Calculated properties

[r²SCAN] Mg-for-Al or Mg-for-Ga substitution at the heterointerface of AlAs on (001)-oriented GaAs, impurity sheet density 1.56×10¹⁴ cm⁻²: ΔE (substituting for Ga in bulk GaAs, relative to the main interface site) = -0.03 eV, energy with respect to the principal interfacial site when replacing Ga in the eighth atomic plane of GaAs = -0.02 eV, relative energy for Ga-site substitution in the fourth GaAs atomic layer (main interface site = 0) = 0.02 eV, ΔE (substituting for Ga in GaAs atomic layer 2, relative to the main interface site) = 0.01 eV, energy on the Al site in the first atomic layer of AlAs relative to the main interface site = 0.00 eV, ΔE (substituting for Al in bulk AlAs, relative to the main interface site) = 0.08 eV
[HSE] Au(001)/GaAs(001) interface with Al on the Ga site, impurity sheet density 1.56×10¹⁴ cm⁻² (remark: an idealized interface; the same calculation in r2SCAN failed its lab check on Si and Ge): ΔE (substituting for Ga in bulk GaAs, relative to the main interface site) = 0.12 eV, solute energy measured from the principal interface site (substitutional for Ga, third GaAs atomic plane) = 0.13 eV, energy on the Ga site in the first atomic layer of GaAs relative to the main interface site = 0.00 eV
[r²SCAN] Cd-for-Ga or Cd-for-In substitution at the heterointerface of In₀.₂₅Ga₀.₇₅As on (001)-oriented GaAs, impurity sheet density 1.56×10¹⁴ cm⁻²: ΔE (substituting for Ga in bulk GaAs, relative to the main interface site) = 0.23 eV, energy for Ga-site substitution in the seventh GaAs atomic plane with respect to the main interfacial site = 0.23 eV, solute energy measured from the principal interface site (substitutional for Ga, third GaAs atomic plane) = 0.17 eV, energy on the Ga site in the first atomic layer of GaAs relative to the main interface site = 0.17 eV, ΔE (substituting for In in In₀.₂₅Ga₀.₇₅As atomic layer 2, relative to the main interface site) = 0.23 eV, ΔE (substituting for Ga in In₀.₂₅Ga₀.₇₅As atomic layer 2, relative to the main interface site) = 0.00 eV
[HSE] Al(001) contact on Ge(001) with interfacial Ge replaced by P, impurity sheet density 1.55×10¹⁴ cm⁻² (remark: an idealized interface; the same calculation in r2SCAN failed its lab check): relative energy E_rel on an interior Ge lattice site (main interface site taken as zero) = 0.94 eV, solute energy relative to the main interface site (Ge site, third atomic layer on the Ge side) = 0.37 eV, energy on the substitutional site in the first atomic layer of Ge relative to the main interface site = 0.00 eV
[r²SCAN] Co_Ti at the C49-TiSi₂(131)/Si(111) interface, impurity sheet density 1.3×10¹⁴ cm⁻² (remark: another sort of site lies lower; a nearly equal site gives another shift; an idealized interface; this method failed its lab check): relative energy E_rel on an interior Si lattice site (main interface site taken as zero) = 2.39 eV, dopant energy at an Ti lattice site in layer 1 of C49-TiSi₂, with the main interface site as zero = 0.00 eV, energy of an interstitial at the interface relative to the main interface site = -0.63 eV, interstitial impurity energy in bulk C49-TiSi₂ relative to the main interface site = 0.07 eV, substitutional impurity energy on the Ti site in bulk C49-TiSi₂, relative to the main interface site = 1.47 eV
[r²SCAN] Pb incorporated on Ge or Si sites at the boundary between the Si₀.₅Ge₀.₅ layer and the underlying Si(001), impurity sheet density 1.69×10¹⁴ cm⁻² (remark: the alloy is an ordered stand-in): relative energy E_rel on an interior Si lattice site (main interface site taken as zero) = 0.05 eV, relative energy ΔE (Si site, Si atomic layer 6, main interface site = 0) = 0.05 eV, solute energy relative to the main interface site (Si site, third atomic layer on the Si side) = 0.02 eV, energy on the substitutional site in the first atomic layer of Si relative to the main interface site = 0.00 eV, ΔE (substituting for Si in Si₀.₅Ge₀.₅ atomic layer 2, relative to the main interface site) = 0.03 eV, ΔE (substituting for Ge in Si₀.₅Ge₀.₅ atomic layer 2, relative to the main interface site) = 0.01 eV
[r²SCAN] interstitial F at the interface between SiO₂ and Si(111), modelled as abrupt, impurity sheet density 1.95×10¹⁴ cm⁻² (remark: another sort of site lies lower; energies inside the insulator are largely the cost of charging the slab; an idealized interface; this method failed its lab check): E(interstitial in Si interior) − E(main interface site) = 1.33 eV, energy of an interstitial at the interface relative to the main interface site = 0.00 eV, relative total energy with the impurity replacing an interfacial O atom, main interface site as zero = -0.66 eV, energy of an interstitial in SiO₂ away from the interface, relative to the main interface site = 2.77 eV, ΔE (substituting for O in bulk SiO₂, relative to the main interface site) = 0.68 eV
[HSE] In_Si at the SiO₂/Si(001) interface, interface model with a dimer, impurity sheet density 1.69×10¹⁴ cm⁻² (remark: a nearly equal site gives another shift; energies inside the insulator are largely the cost of charging the slab; an idealized interface; this method failed its lab check): relative energy E_rel on an interior Si lattice site (main interface site taken as zero) = 0.20 eV, solute energy relative to the main interface site (Si site, third atomic layer on the Si side) = 0.00 eV, site energy when replacing a host atom in the second silicon atomic layer, with the main interface site taken as zero = 0.06 eV
[r²SCAN] La_Ni at the NiGe(101)/Ge(111) interface, impurity sheet density 1.79×10¹⁴ cm⁻² (remark: another sort of site lies lower; a lone dopant may differ; an idealized interface; this method failed its lab check): energy of an interstitial at the interface relative to the main interface site = -0.43 eV, relative total energy with the impurity replacing an interfacial Ni atom, main interface site as zero = 0.75 eV, ΔE (substituting for Ni in NiGe atomic layer 2, relative to the main interface site) = 0.00 eV, ΔE (substituting for Ge in bulk NiGe, relative to the main interface site) = 1.91 eV, ΔE (substituting for Ni in bulk NiGe, relative to the main interface site) = 3.30 eV
[r²SCAN] Mn in place of Al or Ga at the interface of Al0.25Ga0.75As on GaAs(001), 1.56×10¹⁴ per cm²: ΔE (substituting for Ga in bulk Al₀.₂₅Ga₀.₇₅As, relative to the main interface site) = 0.02 eV, ΔE (substituting for Al in bulk Al₀.₂₅Ga₀.₇₅As, relative to the main interface site) = 0.02 eV
[r²SCAN] Ti₅Si₃(101̄1)/Si(001) interface with N substituted for Si, impurity sheet density 1.69×10¹⁴ cm⁻² (remark: another sort of site lies lower; the contact is strongly strained; an idealized interface; this method failed its lab check): E(interstitial in Si interior) − E(main interface site) = 4.49 eV, relative energy E_rel on an interior Si lattice site (main interface site taken as zero) = 4.53 eV, ΔE (substituting for Si in Si atomic layer 7, with respect to the main interfacial site) = 4.46 eV, solute energy relative to the main interface site (Si site, third atomic layer on the Si side) = 3.20 eV, energy on the substitutional site in the first atomic layer of Si relative to the main interface site = 2.26 eV, solute energy measured from the principal interface site (substitutional for Si, third Ti₅Si₃ atomic plane) = 2.23 eV
[r²SCAN] Al_(Ge,Si) at the NiSi₀.₅Ge₀.₅(010)/Si₀.₅Ge₀.₅(001) interface, impurity sheet density 1.62×10¹⁴ cm⁻² (remark: an idealized interface; this method failed its lab check): ΔE (substituting for Ge in bulk Si₀.₅Ge₀.₅, relative to the main interface site) = 1.39 eV, ΔE (substituting for Si in bulk Si₀.₅Ge₀.₅, relative to the main interface site) = 1.36 eV, energy for Si-site substitution in the seventh Si₀.₅Ge₀.₅ atomic plane with respect to the main interfacial site = 1.34 eV, solute energy measured from the principal interface site (substitutional for Ge, third Si₀.₅Ge₀.₅ atomic plane) = 1.14 eV, energy on the Ge site in the first atomic layer of Si₀.₅Ge₀.₅ relative to the main interface site = 0.55 eV, ΔE (substituting for Ge in NiSi₀.₅Ge₀.₅ atomic layer 2, relative to the main interface site) = 0.46 eV
[r²SCAN] Li as an interstitial at the interface of Si0.5Ge0.5 on Si(001), 1.69×10¹⁴ per cm² (remark: the alloy is an ordered stand-in): E(interstitial in Si interior) − E(main interface site) = 0.05 eV, energy of an interstitial at the interface relative to the main interface site = 0.00 eV, energy of an interstitial in Si₀.₅Ge₀.₅ away from the interface, relative to the main interface site = 0.01 eV
[r²SCAN] Te-for-Ge or Te-for-Si substitution at the heterointerface of SiO₂ on (001)-oriented Si₀.₇₅Ge₀.₂₅, impurity sheet density 1.66×10¹⁴ cm⁻² (remark: another sort of site lies lower; energies inside the oxide are probably several eV too high; a lone dopant may differ; an idealized interface; this method failed its lab check): energy on the Si site in the first atomic layer of Si₀.₇₅Ge₀.₂₅ relative to the main interface site = 2.68 eV, relative total energy with the impurity replacing an interfacial O atom, main interface site as zero = -0.85 eV, ΔE (substituting for Si in bulk SiO₂, relative to the main interface site) = 5.49 eV, ΔE (substituting for O in bulk SiO₂, relative to the main interface site) = -0.88 eV
[HSE] fluorine on an interstitial interface site of a NiSi₂(110) film on Si(110), impurity sheet density 1.59×10¹⁴ cm⁻² (remark: another sort of site lies lower; a lone dopant may differ; an idealized interface; the same calculation in r2SCAN failed its lab check): E(interstitial in Si interior) − E(main interface site) = 0.89 eV, energy of an interstitial at the interface relative to the main interface site = 0.00 eV, energy on the substitutional site in the first atomic layer of Si relative to the main interface site = -0.29 eV, energy of an interstitial in NiSi₂ away from the interface, relative to the main interface site = 1.99 eV
[HSE] Al₀.₂₅Ga₀.₇₅N/GaN(0001) heterostructure with an interfacial N atom replaced by Te, impurity sheet density 2.85×10¹⁴ cm⁻²: ΔE (substituting for N in bulk GaN, relative to the main interface site) = 0.02 eV, relative energy for N-site substitution in the fourth GaN atomic layer (main interface site = 0) = 0.00 eV, ΔE (substituting for N in GaN atomic layer 2, relative to the main interface site) = 0.03 eV, ΔE (substituting for N in bulk Al₀.₂₅Ga₀.₇₅N, relative to the main interface site) = 0.23 eV